When La12GaSi5 in Immm is calculated with DFT (r2SCAN), the states at the Fermi level is 0.79 per eV per atom.